{"formula": "RuInO4", "sg": "P2/c", "case": "(001) surface, 10.4 Å film", "xc": "PBEsol+DMFT", "remark": "not the ground state", "largest lasting moment of a d shell in the paramagnet [μB]": 2.328, "largest instantaneous moment of a d shell [μB]": 2.651}
{"formula": "Li8N2Se", "sg": "I41md", "case": "Fe on Li's site, site 4a at 0 0 0.42, in the growth that favours it most", "xc": "r2SCAN with HSE06 band edges", "formation energy with Fermi level in mid gap [eV]": 1.03}
{"formula": "Wadsley–Roth Nb₉VO₂₅", "case": "free holes", "xc": "r2SCAN + spin-orbit coupling", "remark": "The holes are so heavy that they may hop rather than move in bands, which the calculation assumes", "Seebeck coefficient at 300 K (doping 1e+18 per cm³) [μV/K]": 667, "Seebeck coefficient at 300 K (doping 1e+19 per cm³) [μV/K]": 469, "Seebeck coefficient at 300 K (doping 1e+20 per cm³) [μV/K]": 273, "Seebeck coefficient at 300 K (doping 1e+21 per cm³) [μV/K]": 97}
{"formula": "AsSe2", "sg": "C2/m", "xc": "r2SCAN+D4", "barrier to sliding [meV/Å²]": 1.26, "barrier to sliding, at the harder gap if there are two [meV/Å²]": 1.26}
{"formula": "GaAl₃O₆", "sg": "P-1, #2", "case": "oxygen self-interstitial", "xc": "hybrid DFT (HSE06)", "remark": "further charges may be stable", "zero phonon line (hole capture at charge -1) [eV]": 3.23, "relaxation energy (hole capture at charge -1) [eV]": 2.48, "mean phonon energy (hole capture at charge -1) [meV]": 55, "lower bound on the Huang Rhys factor (hole capture at charge -1)": 45.1, "classical barrier to nonradiative capture (hole capture at charge -1) [eV]": 0.06}
{"formula": "Mn2CoGe", "sg": "F-43m", "case": "+3% shear strain between [110] and [001]", "xc": "DFT (r2SCAN)", "remark": "doubtful: the run may have ended in a false, metastable or unconverged electronic or spin state", "lowest optical phonon at the zone centre (negative if imaginary) [cm⁻¹]": 139.0}
{"formula": "Mg₄CdS₅", "sg": "Cmc2₁, #36", "xc": "r2SCAN, quasi-harmonic to first order", "mean linear thermal expansion at 300 K by r2SCAN [10⁻⁶/K]": 5.3, "mean linear thermal expansion from 300 to 1000 K by r2SCAN [10⁻⁶/K]": 6.3, "mean Grüneisen parameter at 300 K by r2SCAN": 0.59, "thermal pressure coefficient at 300 K by r2SCAN [MPa/K]": 0.93}
{"formula": "FePdCu₂", "sg": "P4mm, #99", "xc": "DFT (r2SCAN)", "density of states within about 0.2 eV of the Fermi level [states/eV per atom]": 0.490, "mean Fermi velocity [10⁵ m/s]": 5.071, "spin polarisation near the Fermi level [%]": -45.42, "largest spin moment on one atom [μB]": 3.180}
{"formula": "C4H9NO2Se", "sg": "P-1", "xc": "B3LYP+SOC", "theoretical band gap [eV]": 5.43}
{"formula": "RbNbF₆", "sg": "R-3, #148", "xc": "DFT (r2SCAN)", "rms displacement along one axis at 298 K (Rb) [Å]": 0.170, "rms displacement along one axis at 298 K (Nb) [Å]": 0.141, "rms displacement along one axis at 298 K (F) [Å]": 0.194}
{"formula": "NaSr₃BiO₆", "sg": "R-3c, #167", "xc": "DFT (r2SCAN)", "formation energy [eV/atom]": -2.33}
{"formula": "Ag₅(BF₄)F₄", "sg": "I-4, #82", "xc": "DFT (r2SCAN)", "gap slope with pressure [meV/GPa]": -22.8, "theoretical gap slope with log volume [eV]": 0.95, "hydrostatic bulk modulus [GPa]": 41.7}
{"formula": "CaSi/BeTe (110) Schottky junction", "xc": "DFT (r2SCAN)", "interface energy [J/m²]": -1.17}
{"formula": "C24H26Cl2CoN4O16", "sg": "P-1", "xc": "r2SCAN+rVV10", "nearest neighbours (O–Cl) [Å]": 1.44, "nearest neighbours (Co–O) [Å]": 2.06}
{"formula": "Sr₃W₂O₉", "sg": "R-3c, #167", "xc": "DFT (r2SCAN)", "bulk modulus [GPa]": 83}
{"formula": "Ba2HfS2Se2", "sg": "I4/mmm", "xc": "PET-OMat-S (machine-learned potential)", "lowest optical phonon at the zone centre (negative if imaginary) [cm⁻¹]": 54.34, "mean lattice thermal conductivity at 300 K [W/(m K)]": 1.485, "lattice thermal conductivity across the c axis at 300 K [W/(m K)]": 1.723, "lattice thermal conductivity along the c axis at 300 K [W/(m K)]": 1.007, "mean lattice thermal conductivity at 300 K with a single isotope of each element [W/(m K)]": 1.490}
{"formula": "P-4m2 Si3Ge(112) [diamond structure (110)] on F-43m InSb(110)", "xc": "r2SCAN+rVV10", "work of separation [J/m²]": 1.33, "shortest distance across [Å]": 2.56, "interface dipole [eV]": 0.637}
{"formula": "MgGa₇", "sg": "Fm-3m, #225", "xc": "DFT (r2SCAN)", "volume [Å³/atom]": 17.9}
{"formula": "β-BiNbO₄", "case": "fluorine-on-oxygen substitution, atomic position 2i: 0.46, 0.17, 0.86", "xc": "hybrid DFT (HSE06)", "remark": "further charges may be stable", "transition level above valence band (+1/0) [eV]": 3.23, "transition level below conduction band (+1/0) [eV]": 0.62}
{"formula": "Cu₃Sn₂O₅", "sg": "P1, #1", "xc": "HSE06+D3", "formation energy [eV/atom]": -0.97}
{"formula": "Sn4TeS7", "sg": "P3m1", "case": "+3% biaxial strain in the (0001) plane", "xc": "r2SCAN+rVV10", "remark": "doubtful", "hole mass (harmonic mean over directions) [m_e]": 4.139}
{"formula": "Ag₃Cu", "sg": "I4/mmm, #139", "xc": "hybrid DFT (HSE06)", "bulk modulus [GPa]": 94}
{"formula": "Fe₈Si", "sg": "I4/mmm, #139", "xc": "DFT-PBEsol", "remark": "doubtful", "density of states within about 0.2 eV of the Fermi level [states/eV per atom]": 1.331, "spin polarisation near the Fermi level [%]": 4.78, "shear modulus (Hill average) [GPa]": 149.7, "Young's modulus (Hill average) [GPa]": 356.4, "elastic constant C11 [GPa]": 407.5, "elastic constant C12 [GPa]": 58.59}
{"formula": "Ti₂SbSe₆", "sg": "C2/m, #12", "xc": "r2SCAN+rVV10", "net magnetic moment [μB/atom]": 0.00}